Calculated properties

| formula | symmetry | functional | result |
|---|---|---|---|
| Cs2HgCl4 | No. 40 | r²SCAN | net moment 0.00 μB/formula unit |
| Zn2Ni11O13 | No. 71 | r²SCAN+U | magnetic moment 0.00 μB per formula unit |